Calculated properties

At the r2SCAN+rVV10 with HSE06 band edges level, the cubic BaTe(100)/cubic RuGe(100) interface shows a barrier height for holes going from BaTe to RuGe of -0.462 eV and a barrier height for electrons going from RuGe to BaTe of 1.03 eV. According to r2SCAN+rVV10 with HSE06 band edges, P-4m2 Ga2AsP(100) [zincblende (110)] on P4/nmm PrOI(001) (remark: 4f levels left out) has a barrier height for holes going from Ga2AsP to PrOI of 1.43 eV and a barrier height for electrons going from PrOI to Ga2AsP of -1.13 eV. According to r2SCAN+rVV10 with HSE06 band edges, the perovskite YScO3(100)/tetragonal Ga2Te5(101) interface has a barrier height for holes going from YScO3 to Ga2Te5 of -2.50 eV and a barrier height for electrons going from Ga2Te5 to YScO3 of 2.31 eV. According to r2SCAN+rVV10, the tetragonal ZnSiAs2(110)/tetragonal CuInS2(110) interface (remark: not checked against measurements) has a barrier height for holes going from ZnSiAs2 to CuInS2 of 0.08 eV and a barrier height for electrons going from CuInS2 to ZnSiAs2 of 1.06 eV. At the r2SCAN+rVV10 level, the cubic AlAs(111)A/cubic CdS(111)B interface, coincidence cell 3 (remark: not checked against measurements) shows a barrier height for holes going from AlAs to CdS of 0.57 eV and a barrier height for electrons going from CdS to AlAs of 0.72 eV. According to r2SCAN+rVV10 with HSE06 band edges, the rock-salt LiI(111)/hexagonal MnTe(0001) interface, coincidence cell 2 has a barrier height for holes going from LiI to MnTe of -1.96 eV and a barrier height for electrons going from MnTe to LiI of 1.94 eV. At the r2SCAN+rVV10 with HSE06 band edges level, the trigonal BaMg2As2(0001)/hexagonal ZnO(11-20) interface shows a barrier height for holes going from BaMg2As2 to ZnO of 1.73 eV and a barrier height for electrons going from ZnO to BaMg2As2 of 0.778 eV. According to r2SCAN+rVV10 with HSE06 band edges, the monoclinic PbTi3O7(100)/cubic ScPdSb(110) interface has a barrier height for holes going from PbTi3O7 to ScPdSb of -2.99 eV and a barrier height for electrons going from ScPdSb to PbTi3O7 of -0.10 eV.